We ran r2SCAN+rVV10 on InSbSe<sub>4</sub> [P2/m, monoclinic] and found that its elastic tensor component C<sub>46</sub> is 1.0 GPa. We ran r2SCAN on intermetallic LaIrIn [C2/m, monoclinic] and found that its first-neighbor distance r(Ir–In) is 2.73 Å and its first-neighbor distance r(La–Ir) is 2.74 Å. We ran r2SCAN+rVV10 on amorphous As17Ag10S73 (remark: a learned potential made the glass) and found that its isochoric specific heat capacity from harmonic phonons at 100 K is 0.302 J g⁻¹ K⁻¹, its isochoric specific heat capacity from harmonic phonons at 150 K is 0.381 J g⁻¹ K⁻¹, its isochoric specific heat capacity from harmonic phonons at 200 K is 0.429 J g⁻¹ K⁻¹, its isochoric specific heat capacity from harmonic phonons at 250 K is 0.459 J g⁻¹ K⁻¹, its isochoric specific heat capacity from harmonic phonons at 300 K is 0.478 J g⁻¹ K⁻¹ and its isochoric specific heat capacity from harmonic phonons at 400 K is 0.499 J g⁻¹ K⁻¹. When sodium manganese chromium sulfide (Na<sub>3</sub>MnCr<sub>2</sub>S<sub>6</sub>) [C2/m, monoclinic] is calculated with r2SCAN, the Mn local moment is 3.77 Bohr magnetons and the Cr local moment is 2.80 Bohr magnetons. We ran r2SCAN on amorphous Sn73In27 oxide (remark: a learned potential made the glass) and found that its zero-frequency dielectric constant is 16.273. We ran r2SCAN+rVV10 on ScBr<sub>2</sub>Cl [C2/m, monoclinic] and found that its crystallographic density D<sub>x</sub> is 3.43 g cm⁻³, its E<sub>hull</sub> (compound itself excluded from the hull) is 6 meV/atom and its cohesive energy is 4.26 eV atom⁻¹. When the (01-12) face of hafnium titanium carbide (Hf<sub>2</sub>TiC<sub>3</sub>) [P-3m1, trigonal] is calculated with r2SCAN, the surface energy per unit area is 1.80 J/m². When silver copper manganese oxide (AgCu<sub>3</sub>Mn<sub>4</sub>O<sub>12</sub>) [Im-3, cubic] is calculated with r2SCAN+U, the d(log moment)/d(log volume) is 0.72 and the hydrostatic bulk modulus is 205 GPa. When hexagonal MoTe<sub>2</sub> (0001) grown on tetragonal Cu<sub>2</sub>ZnSiTe<sub>4</sub> (001) is calculated with r2SCAN+rVV10, the ideal work of separation (W<sub>sep</sub>) is 0.371 J/m², the shortest nearest-neighbour distance across the interface is 2.59 Å and the interface dipole potential is -0.376 eV. When intermetallic Y<sub>3</sub>Ag<sub>2</sub>Au [P-3m1, trigonal] is calculated with r2SCAN, the DOS at the Fermi level (SOC included) is 0.59 per eV per atom. When Y2Rh12Sb7 [P-3] is calculated with r2SCAN, the V<sub>zz</sub>(Y) is -0.84 ×10²¹ V/m² and the quadrupole asymmetry parameter for yttrium is 0.00. When K7P3 [P63/mmc] is calculated with evGW0 from r2SCAN, the E<sub>g</sub>^dir (evGW₀) is 0.99 eV. We ran LDA on WMo2Cr [P4/mmm] and found that its mean density of states in a window of roughly ±0.2 eV centred on E<sub>F</sub> is 0.634 states/eV per atom and its average electron speed at the Fermi level is 4.276 10⁵ m/s. When SO<sub>2</sub>Cl<sub>2</sub> [Fdd2, orthorhombic] is calculated with r2SCAN+rVV10 shifted to the HSE06 gap, the static refractive index n(0) is 1.69, the electronic contribution to the dielectric constant is 2.87, the n at 589 nm is 1.72, the static electronic birefringence is 0.091, the birefringence value (Δn) at λ = 589 nm is 0.101 and the Abbe no. is 43. We ran r2SCAN on calcium rhodium indium germanide (Ca<sub>2</sub>Rh<sub>5</sub>InGe<sub>2</sub>) [P4/mbm, tetragonal] and found that its Ca-3d N(E<sub>F</sub>) per eV per Ca atom is 0.13, its Rh-4d N(E<sub>F</sub>) per eV per Rh atom is 0.43, its In-5s N(E<sub>F</sub>) per eV per In atom is 0.026, its In-5p N(E<sub>F</sub>) per eV per In atom is 0.37, its Ge-4s N(E<sub>F</sub>) per eV per Ge atom is 0.024 and its Ge-4p N(E<sub>F</sub>) per eV per Ge atom is 0.19. When intermetallic ZrNi<sub>12</sub>In<sub>3</sub> [P4/mmm, tetragonal] is calculated with r2SCAN, the saturation magnetisation μ_0M_s is 0.14 T and the spin polarization of the density of states at the Fermi level is -71 %.